triclinic C₁₂H₃₄Cl₂N₂O₂ (P1̄, #2) was studied in r²SCAN+rVV10 shifted to the HSE06 gap, where its photon energy at which the direct absorption coefficient reaches 1 μm⁻¹ equals 7.16 eV, its computed absorption onset relative to the band gap equals 0.12 eV, its photon energy at which the direct absorption coefficient reaches 10 μm⁻¹ equals 7.40 eV, its optical absorption coefficient for vertical transitions at a wavelength of 589 nm equals 0.00 per μm and its maximum theoretical PV efficiency for a 0.5-micrometer-thick absorber (direct absorption only) equals 0.0 %.